Computed values

TiAuZn (P6̄2m) by DFT-r2SCAN => average partial charge on titanium by Bader partitioning 1.40 e, average partial charge on gold by Bader partitioning -1.44 e, average partial charge on zinc by Bader partitioning 0.04 e
EuCr(PO4)2 (C2/c) by r²SCAN+U => average partial charge on europium by Bader partitioning 2.14 e, average partial charge on chromium by Bader partitioning 2.03 e, average partial charge on phosphorus by Bader partitioning 3.88 e, average partial charge on oxygen by Bader partitioning -1.49 e
Ca3AgAu2 (P4/mmm) by DFT-r2SCAN => average partial charge on calcium by Bader partitioning 1.37 e, average partial charge on silver by Bader partitioning -1.18 e, average partial charge on gold by Bader partitioning -1.46 e
GeSb₄S₇ (P2₁/m) by r²SCAN+rVV10 => average partial charge on germanium by Bader partitioning 0.91 e, average partial charge on antimony by Bader partitioning 1.26 e, average partial charge on sulfur by Bader partitioning -0.85 e
TiCuGaAl (Pmmm) by DFT-r2SCAN => average partial charge on titanium by Bader partitioning 1.16 e, average partial charge on copper by Bader partitioning -0.85 e, average partial charge on gallium by Bader partitioning -0.87 e, average partial charge on aluminum by Bader partitioning 0.57 e
AgCdRhF₆ (P4₂nm) by DFT-r2SCAN => average partial charge on silver by Bader partitioning 0.84 e, average partial charge on cadmium by Bader partitioning 1.54 e, average partial charge on rhodium by Bader partitioning 1.67 e, average partial charge on fluorine by Bader partitioning -0.68 e
Ca₂Ir₄GeP₃ (P4̄m2) by DFT-r2SCAN => average partial charge on calcium by Bader partitioning 1.41 e, average partial charge on iridium by Bader partitioning -0.70 e, average partial charge on germanium by Bader partitioning 0.51 e, average partial charge on phosphorus by Bader partitioning -0.18 e
Ca2TiNi3As4 (P-4m2) by DFT-r2SCAN => average partial charge on calcium by Bader partitioning 1.41 e, average partial charge on titanium by Bader partitioning 1.35 e, average partial charge on nickel by Bader partitioning -0.22 e, average partial charge on arsenic by Bader partitioning -0.88 e
NbCrFe (Imma) by DFT-r2SCAN => average partial charge on niobium by Bader partitioning 0.78 e, average partial charge on chromium by Bader partitioning -0.15 e, average partial charge on iron by Bader partitioning -0.63 e
ordered Sr₄As₀.₅P₂.₅ (I4̄) by r²SCAN+rVV10 => average partial charge on strontium by Bader partitioning 1.39 e, average partial charge on arsenic by Bader partitioning -1.78 e, average partial charge on phosphorus by Bader partitioning -1.86 e
Na₂ZnSi (Cmcm) by DFT-r2SCAN => average partial charge on sodium by Bader partitioning 0.80 e, average partial charge on zinc by Bader partitioning -0.30 e, average partial charge on silicon by Bader partitioning -1.30 e
KSi₂O₃N (P6₃22) by DFT-r2SCAN => average partial charge on potassium by Bader partitioning 0.85 e, average partial charge on silicon by Bader partitioning 3.31 e, average partial charge on oxygen by Bader partitioning -1.70 e, average partial charge on nitrogen by Bader partitioning -2.36 e
V₁₂Al₃C₈ (P6₃/mcm) by DFT-r2SCAN => average partial charge on vanadium by Bader partitioning 1.22 e, average partial charge on aluminum by Bader partitioning -0.26 e, average partial charge on carbon by Bader partitioning -1.74 e
C₁₀H₉N₃O₂ (P1̄) by r²SCAN+rVV10 => average partial charge on carbon by Bader partitioning 0.14 e, average partial charge on hydrogen by Bader partitioning 0.09 e, average partial charge on oxygen by Bader partitioning -0.50 e, average partial charge on nitrogen by Bader partitioning -0.41 e
TiTaO₄ (I4₁md) by r²SCAN+U => average partial charge on titanium by Bader partitioning 2.11 e, average partial charge on tantalum by Bader partitioning 3.05 e, average partial charge on oxygen by Bader partitioning -1.29 e
NiTa₂O₆ (nickel tantalate) (P321) by r²SCAN+U => average partial charge on nickel by Bader partitioning 1.37 e, average partial charge on tantalum by Bader partitioning 3.05 e, average partial charge on oxygen by Bader partitioning -1.25 e
cubic lithium sulfide by DFT-r2SCAN => average partial charge on lithium by Bader partitioning 0.88 e, average partial charge on sulfur by Bader partitioning -1.76 e
Ni₉Zn₂Ga (P4/mmm) by DFT-r2SCAN => average partial charge on nickel by Bader partitioning -0.12 e, average partial charge on zinc by Bader partitioning 0.32 e, average partial charge on gallium by Bader partitioning 0.46 e
C₂₀H₁₂Br₂N₂ (P1̄) by r²SCAN+rVV10 => average partial charge on carbon by Bader partitioning 0.09 e, average partial charge on hydrogen by Bader partitioning 0.07 e, average partial charge on nitrogen by Bader partitioning -1.27 e, average partial charge on bromine by Bader partitioning -0.09 e
Y₂PdZn₂ (C2/m) by DFT-r2SCAN => average partial charge on yttrium by Bader partitioning 1.58 e, average partial charge on palladium by Bader partitioning -1.44 e, average partial charge on zinc by Bader partitioning -0.86 e
ThCrB₄ (Pbam) by DFT-r2SCAN => average partial charge on thorium by Bader partitioning 1.88 e, average partial charge on chromium by Bader partitioning 0.83 e, average partial charge on boron by Bader partitioning -0.68 e
ordered Mg₄.₅Zn₀.₅Ga (P4/mmm) by DFT-r2SCAN => average partial charge on magnesium by Bader partitioning 1.15 e, average partial charge on zinc by Bader partitioning -2.53 e, average partial charge on gallium by Bader partitioning -3.55 e
Rb₆UMo₄O₁₈ (C2/c) by DFT-r2SCAN => average partial charge on rubidium by Bader partitioning 0.90 e, average partial charge on uranium by Bader partitioning 3.04 e, average partial charge on molybdenum by Bader partitioning 2.67 e, average partial charge on oxygen by Bader partitioning -1.06 e
Y4NSe2S (P2/m) by DFT-r2SCAN => average partial charge on yttrium by Bader partitioning 1.72 e, average partial charge on nitrogen by Bader partitioning -2.12 e, average partial charge on selenium by Bader partitioning -1.51 e, average partial charge on sulfur by Bader partitioning -1.75 e
BaPt₃Ge₃ (Pm3̄n) by DFT-r2SCAN => average partial charge on barium by Bader partitioning 1.44 e, average partial charge on platinum by Bader partitioning -1.00 e, average partial charge on germanium by Bader partitioning 0.52 e
PbFeIn₂O₆ (R3) by r²SCAN+U => average partial charge on lead by Bader partitioning 1.68 e, average partial charge on iron by Bader partitioning 1.90 e, average partial charge on indium by Bader partitioning 1.95 e, average partial charge on oxygen by Bader partitioning -1.25 e
RbGeAt₃ (P2₁/m) by r²SCAN+rVV10 => average partial charge on rubidium by Bader partitioning 0.83 e, average partial charge on germanium by Bader partitioning 0.53 e, average partial charge on astatine by Bader partitioning -0.45 e
CsSr₂TaO₅ (Immm) by DFT-r2SCAN => average partial charge on cesium by Bader partitioning 0.81 e, average partial charge on strontium by Bader partitioning 1.59 e, average partial charge on tantalum by Bader partitioning 2.96 e, average partial charge on oxygen by Bader partitioning -1.39 e
Na₂Sr₂Zn (I4/mmm) by DFT-r2SCAN => average partial charge on sodium by Bader partitioning 0.25 e, average partial charge on strontium by Bader partitioning 1.00 e, average partial charge on zinc by Bader partitioning -2.50 e
V₅WRu₄ (P4/mmm) by DFT-r2SCAN => average partial charge on vanadium by Bader partitioning 1.04 e, average partial charge on tungsten by Bader partitioning -0.70 e, average partial charge on ruthenium by Bader partitioning -1.13 e
K₃Pu₂SbTe₆ (C2/m) by r²SCAN+rVV10 => average partial charge on potassium by Bader partitioning 0.79 e, average partial charge on plutonium by Bader partitioning 1.62 e, average partial charge on antimony by Bader partitioning 0.77 e, average partial charge on tellurium by Bader partitioning -1.06 e
MnFe₂Ru (I4/mmm) by DFT-r2SCAN => average partial charge on manganese by Bader partitioning 0.51 e, average partial charge on iron by Bader partitioning 0.17 e, average partial charge on ruthenium by Bader partitioning -0.85 e